- Ba2GaSnSe5 (Cmc21): r2SCAN+rVV10 Ga-site Vzz -4.23 ×10²¹ V/m², gallium electric field gradient (EFG) asymmetry parameter 0.44, Ga quadrupolar coupling constant CQ (absolute value) 17.5 MHz, position of the highest-frequency peak in the gallium NQR spectrum 9.04 MHz, Sn-site Vzz -5.78 ×10²¹ V/m², tin electric field gradient (EFG) asymmetry parameter 0.34
- SrLaAgSe₃ (Pnma): r2SCAN+rVV10 Ag-site Vzz 1.64 ×10²¹ V/m², silver electric field gradient (EFG) asymmetry parameter 0.72, Sr-site Vzz 3.89 ×10²¹ V/m², strontium electric field gradient (EFG) asymmetry parameter 0.65, Sr quadrupolar coupling constant CQ (absolute value) 28.7 MHz, position of the highest-frequency peak in the strontium NQR spectrum 4.61 MHz
- FeCuZn2 (R-3m): r2SCAN Zn-site Vzz -3.69 ×10²¹ V/m², zinc electric field gradient (EFG) asymmetry parameter 0.00, Zn quadrupolar coupling constant CQ (absolute value) 10.9 MHz, position of the highest-frequency peak in the zinc NQR spectrum 3.27 MHz
- CoPt (Cmcm): r2SCAN Co-site Vzz 2.71 ×10²¹ V/m², Co quadrupolar coupling constant CQ (absolute value) 27.6 MHz, position of the highest-frequency peak in the cobalt NQR spectrum 5.52 MHz